| formula | symmetry | method | result |
|---|---|---|---|
| CrPd$_{2}$ | Immm, no. 71 | DFT (r2SCAN) | largest spin moment within a sphere 3.31 μB |
| CrCo$_{2}$Zn$_{2}$ | I4/mmm, no. 139 | DFT (r2SCAN) | largest spin moment within a sphere 1.37 μB |
| Mg$_{2}$Al$_{3}$MoS$_{8}$ | R$\bar{3}$m, no. 166 | DFT (r2SCAN) | largest spin moment within a sphere 1.99 μB |
| Ra$_{2}$MnTaO$_{6}$ | I4/mmm, no. 139 | r2SCAN+U | largest spin moment within a sphere 3.36 μB |
| Mn$_{2}$F$_{5}$ | C2/c, no. 15 | r2SCAN+U | largest spin moment within a sphere 3.80 μB; best other order less best altermagnet -193 meV per magnetic atom |
| CuZn(OH)$_{3}$Cl | P2$_{1}$/m, no. 11 | r2SCAN+U+rVV10 | largest spin moment within a sphere 0.72 μB; best other order less best altermagnet -0.8 meV per magnetic atom |
| Cs2GdYTe4 | P-3m1 | r2SCAN+rVV10 | largest spin moment within a sphere 7.03 μB |
| EuMg3Ge3 | Cmcm | DFT (r2SCAN) | largest spin moment within a sphere 6.85 μB |
| SrCaAl | Pnma, no. 62 | DFT (r2SCAN) | largest spin moment within a sphere 0.16 μB |
| Ca2MnSbO6 | P-1 | r2SCAN+U | largest spin moment within a sphere 3.35 μB |
| MnRh$_{2}$Zn | P4/mmm, no. 123 | DFT (r2SCAN) | largest spin moment within a sphere 3.78 μB |
| Cu$_{6}$OF$_{11}$ | P1, no. 1 | DFT (r2SCAN) | largest spin moment within a sphere 0.95 μB |
| TaMoO$_{4}$ | Cmmm, no. 65 | r2SCAN+U | largest spin moment within a sphere 1.72 μB |
| La$_{2}$Mn$_{3}$CuGe$_{4}$ | P$\bar{4}$m2, no. 115 | DFT (r2SCAN) | largest spin moment within a sphere 3.74 μB |
| MnPaP$_{2}$N$_{6}$ | C2/c, no. 15 | DFT (r2SCAN) | largest spin moment within a sphere 3.23 μB |
| Cs$_{2}$AmNb$_{2}$O$_{7}$ | Cmcm, no. 63 | DFT (r2SCAN) | largest spin moment within a sphere 6.00 μB |
| NbMn12 | I-4m2 | DFT (r2SCAN) | largest spin moment within a sphere 3.65 μB; best other order less best altermagnet -8.0 meV per magnetic atom |
| La$_{2}$CoO$_{5}$ | P1, no. 1 | r2SCAN+U | largest spin moment within a sphere 2.26 μB |
| ReTe$_{2}$Cl$_{12}$ | P$\bar{1}$, no. 2 | r2SCAN+rVV10 | largest spin moment within a sphere 1.75 μB |
| V$_{3}$Zn$_{3}$Al | P6$_{3}$/m, no. 176 | DFT (r2SCAN) | largest spin moment within a sphere 1.57 μB |
| CrPd$_{3}$ | I4/mmm, no. 139 | DFT (r2SCAN) | largest spin moment within a sphere 3.39 μB |
| CePt$_{5}$ | P6/mmm, no. 191 | DFT (r2SCAN) | largest spin moment within a sphere 0.87 μB |
| NaPdZr2F11 | C2/m | DFT (r2SCAN) | largest spin moment within a sphere 1.47 μB |
| Sr$_{3}$CoTa$_{2}$O$_{9}$ | P$\bar{3}$m1, no. 164 | r2SCAN+U | largest spin moment within a sphere 2.62 μB |
| RbLiNpSe$_{3}$ | Cmcm, no. 63 | r2SCAN+rVV10 | largest spin moment within a sphere 3.05 μB |
| Ca3OsN3 | P63/m | DFT (r2SCAN) | largest spin moment within a sphere 0.53 μB |
| Sc3VO | P4/mmm | DFT (r2SCAN) | largest spin moment within a sphere 2.99 μB |
| HfCu | P4mm | DFT (r2SCAN) | largest spin moment within a sphere 0.16 μB |
| melilite-type Sr$_{2}$MnGe$_{2}$OS$_{6}$ | - | DFT (r2SCAN) | largest spin moment within a sphere 4.18 μB; best other order less best altermagnet 0.7 meV per magnetic atom |
| CuCr(PO4)2 | P21/m | r2SCAN+U | largest spin moment within a sphere 1.86 μB |
| Cu2Mg3(PO4)3 | C2/c | r2SCAN+U | largest spin moment within a sphere 0.70 μB |
| RhRuF$_{6}$ | R$\bar{3}$, no. 148 | DFT (r2SCAN) | largest spin moment within a sphere 0.66 μB |